{"formula": "Ag₂AlGaTe₄", "sg": "No. 82", "case": "vacant aluminum site", "xc": "HSE06 hybrid DFT", "(0/1-) acceptor level above the valence band [eV]": 0.45, "(0/1-) acceptor level below the conduction band [eV]": 1.19, "(1-/2-) double acceptor level above the valence band [eV]": 0.57, "(1-/2-) double acceptor level below the conduction band [eV]": 1.08, "(2-/3-) triple acceptor level above the valence band [eV]": 1.02, "(2-/3-) triple acceptor level below the conduction band [eV]": 0.62}
{"formula": "Fe₄Ni", "sg": "No. 69", "xc": "r2SCAN+rVV10", "mean atomic volume [A^3/atom]": 11.4}
{"formula": "α-BaZn2As2", "sg": "Pnma", "case": "(001) surface, ending in Ba over As, from the bulk band edges", "xc": "HSE06 hybrid DFT", "VBM depth below vacuum [eV]": 3.16}
{"formula": "Ac₄CeN₅", "sg": "No. 79", "xc": "r2SCAN meta-GGA", "mean atomic volume [A^3/atom]": 20.4}